Calculated properties

NiTa2Se4S2 [C2/m, No. 12] by r²SCAN+rVV10 => monolayer thickness t (top to bottom atomic plane) 3.40 Å, interlayer spacing in the crystal 6.08 Å, distance of closest approach between atoms of different layers 3.55 Å